DFT results

PtZn2Ga (space group P4/mmm) by HISS → volume of the conventional unit cell (Z = 1) 59.50 Å³, volume per atom 14.88 Å³
Li4Bi2O5 (space group Cmcm) by r²SCAN → volume of the conventional unit cell (Z = 4) 561.9 Å³
RbCu(SeO4)2 (space group C2/m) by r²SCAN → volume of the conventional unit cell 369.4 Å³, number of formula units Z 2, volume per atom 15.39 Å³
RbZnMnF6 (space group Imma) by PBE+U → volume of the conventional unit cell 582.5 Å³, number of atoms in the cell 36
AgPd2Se4 (space group Fd-3m) by r²SCAN → volume of the conventional unit cell 1244 Å³, number of formula units Z 8
RuPd5 (space group P-62m) by SevenNet-0 (machine-learned potential) → volume of the conventional unit cell (Z = 1) 91.75 Å³
Ti6Nb3NiPd2 (space group Cmmm) by GGA-PBEsol (remark: doubtful: it relaxed to a cell whose proportions differ from the given one's by over 8%) → volume of the conventional unit cell 375.0 Å³, number of formula units Z 2
RbCaH3 (space group Pm-3m) by PET-OMat-S (machine-learned potential) → volume of the conventional unit cell (Z = 1) 93.66 Å³
Pb2CaMoO6 (space group Fm-3m) by SevenNet-0 (machine-learned potential) → volume of the conventional unit cell 592.3 Å³, number of atoms in the cell 40
C3H20N4Se10 (space group Fmm2) by HSE06+D3(BJ) → volume of the conventional unit cell 2253 Å³, number of formula units Z 4, volume per atom 15.22 Å³
rock-salt MgSe (space group Fm-3m) by PBE+D3 → volume of the conventional unit cell 165.8 Å³, number of formula units Z 4
MnWICl4 (space group C2) by r²SCAN+U → volume of the conventional unit cell (Z = 4) 896.0 Å³
MoSiC2 (space group P63mc) by PET-OMat-S (machine-learned potential) → volume of the conventional unit cell 92.93 Å³, number of atoms in the cell 8, volume per atom 11.62 Å³
La2NiPt3As4 (space group P-4m2) by r²SCAN → volume of the conventional unit cell 192.6 Å³, number of formula units Z 1
SrCo2As2 (space group I4/mmm) by r²SCAN → volume of the conventional unit cell 180.9 Å³, number of atoms in the cell 10
Li2Te2O5 (space group P21) by r²SCAN → volume of the conventional unit cell 242.5 Å³, number of formula units Z 2